Simulation summary

r2SCAN predicts that CoFeBO$_4$ in Pnma has a net moment per formula unit of 0.00 μB.
HSE06 predicts that Ca$_2$BiScO$_6$ in P2$_1$/c has a net moment per formula unit of 0.00 μB.